{"formula": "t-hafnium oxide", "case": "+0.5% biaxial strain in the (001) plane", "measured": "unstrained HfO2 (phase not stated): electronic permittivity = 4 (from refractive index squared)", "xc": "PBEsol", "average high-frequency dielectric constant": 5.138}
{"formula": "cubic SrTiO3", "sg": "Pm-3m", "measured": "electronic permittivity = 6.1 (from refractive index squared), refractive index = 2.409 (cubic, at 589 nm, synthetic); SrTiO3 (phase not stated): size of the birefringence = 0.0024 (single crystal, fully 18O-substituted, approximate low-temperature maximum, under 1.40 kV/cm along [110], rotating analyzer)", "xc": "PBEsol", "average high-frequency dielectric constant": 6.357, "directionally averaged long-wavelength refractive index": 2.521, "n_e − n_o": 0.000}